Task: estimate the r²SCAN result for Li2TlCl5 (I4mm).
Answer: mean electron effective mass 0.53 electron masses